Computed values

formula	space group	theory	result
C4Si3Ta	P3m1	PET-OMAD-S (machine-learned potential)	unit-cell volume 180.5 Å³; number of atoms in the cell 16
HfIr	Pmma	r²SCAN+SOC	unit cell volume 69.58 Å³; number of atoms in the cell 4
AlAu2Ti	Fm-3m	LDA	volume of the unit cell 253.9 Å³; number of atoms in the cell 16; volume per atom 15.87 Å³
C2MoV	Pmma	PBE	volume of the conventional unit cell (Z = 2) 79.72 Å³
BiN2Sc4Sn	P-6m2	r²SCAN+D3(BJ)	volume of the conventional unit cell 136.3 Å³; number of formula units Z 1; volume per atom 17.04 Å³
scheelite-type lutetium orthovanadate	I41/a	PET-OMat-S (machine-learned potential)	cell volume (24 atoms) 277.6 Å³
Ag2In2S3Se	C2	PBEsol	unit cell volume 394.2 Å³; number of formula units Z 2
Mo3Ta	P2/m	PET-MAD-S 1.6 (machine-learned potential)	cell volume V (4 atoms) 64.93 Å³
NbO6SbSn2	Pmm2	r2SCAN	conventional cell volume 150.5 Å³; number of atoms in the cell 10
MnZn5	Cmmm	r2SCAN	cell volume (12 atoms) 167.8 Å³
F6InRh	R-3	HSE06	cell volume (hexagonal axes, 24 atoms) 330.5 Å³
Bi2Mo5O18	C2	r²SCAN+rVV10	unit cell volume (50 atoms) 773.0 Å³; volume per atom 15.46 Å³